{"compound": "Sc₇HfIr₁₆Al₈", "space_group": "Fm-3m", "method": "r²SCAN, harmonic, at constant volume", "constant-volume heat capacity at 298 K (r2SCAN, harmonic approximation) [J/(mol K)]": 726}
{"compound": "Bi₆TeO₁₂", "space_group": "R-3", "method": "r²SCAN+rVV10, harmonic, at constant volume", "constant-volume heat capacity at 298 K (r2SCAN, harmonic approximation) [J/(mol K)]": 395}
{"compound": "CeGeO₄", "space_group": "I4₁/amd", "method": "r²SCAN, harmonic, at constant volume", "constant-volume heat capacity at 298 K (r2SCAN, harmonic approximation) [J/(mol K)]": 115.2}
{"compound": "Ti₅N₇", "space_group": "P4/mmm", "method": "r²SCAN, harmonic, at constant volume", "constant-volume heat capacity at 298 K (r2SCAN, harmonic approximation) [J/(mol K)]": 220}
{"compound": "3C-GaP", "method": "r²SCAN, harmonic, at constant volume", "constant-volume heat capacity at 298 K (r2SCAN, harmonic approximation) [J/(mol K)]": 43.4, "experiment": "heat capacity = 43.87 J/(mol K) (298 K)"}
{"compound": "SrZn5", "space_group": "Pnma", "method": "r²SCAN, harmonic, at constant volume", "constant-volume heat capacity at 298 K (r2SCAN, harmonic approximation) [J/(mol K)]": 144.0}
{"compound": "Nb₂Sn", "space_group": "I4/mmm", "method": "r²SCAN, harmonic, at constant volume", "constant-volume heat capacity at 298 K (r2SCAN, harmonic approximation) [J/(mol K)]": 70.8}
{"compound": "Ca₇PbPd₈Te₈O₄₈", "space_group": "P-3", "system": "element: Pb", "method": "r²SCAN, harmonic, at constant volume", "constant-volume heat capacity at 298 K (r2SCAN, harmonic approximation) [J/(mol K)]": 1310}
{"compound": "In₈Ge₆BPO₂₈", "space_group": "Cm", "method": "r²SCAN, harmonic, at constant volume", "constant-volume heat capacity at 298 K (r2SCAN, harmonic approximation) [J/(mol K)]": 788}
{"compound": "Mn2ZnN", "space_group": "Cmcm", "method": "r²SCAN, harmonic, at constant volume", "constant-volume heat capacity at 298 K (r2SCAN, harmonic approximation) [J/(mol K)]": 85.2}
{"compound": "CdAlSbTe", "space_group": "R3m", "method": "r²SCAN+rVV10, harmonic, at constant volume", "constant-volume heat capacity at 298 K (r2SCAN, harmonic approximation) [J/(mol K)]": 94.0}
{"compound": "alpha-LiAlO2", "space_group": "R-3m", "method": "r²SCAN, harmonic, at constant volume", "constant-volume heat capacity at 298 K (r2SCAN, harmonic approximation) [J/(mol K)]": 67.2, "experiment": "heat capacity = 67.83 J/(mol K) (α, 298.15 K)"}
{"compound": "normal spinel MgAl₂O₄", "method": "r²SCAN, harmonic, at constant volume", "constant-volume heat capacity at 298 K (r2SCAN, harmonic approximation) [J/(mol K)]": 114.8, "experiment": "heat capacity = 116 J/(mol K) (spinel, single crystal, 298 K)"}
{"compound": "TiTa2B4", "space_group": "Immm", "method": "r²SCAN, harmonic, at constant volume", "constant-volume heat capacity at 298 K (r2SCAN, harmonic approximation) [J/(mol K)]": 117.6}
{"compound": "LaHf₂NbC₂N₂", "space_group": "R-3m", "method": "r²SCAN, harmonic, at constant volume", "constant-volume heat capacity at 298 K (r2SCAN, harmonic approximation) [J/(mol K)]": 156.8}
{"compound": "YAgS₂", "space_group": "P-3m1", "system": "element: Ag", "method": "r²SCAN+rVV10, harmonic, at constant volume", "constant-volume heat capacity at 298 K (r2SCAN, harmonic approximation) [J/(mol K)]": 93.6}